Simulation summary

EAM (force field) run on tetragonal FeAu3 in I4/mmm finished: cell volume (Z = 2) = 124.0 Å³
PET-OMat-S (machine-learned potential) run on tetragonal Mg2ZnN2 in I4/mmm finished: unit-cell volume (Z = 2) = 122.1 Å³
BEEF-vdW run on tetragonal MgNi2Al in P4/mmm finished: volume of the conventional unit cell (Z = 1) = 52.42 Å³
DFT (r2SCAN) run on tetragonal NiCu2 in I4/mmm finished: volume of the conventional unit cell (6 atoms) = 66.21 Å³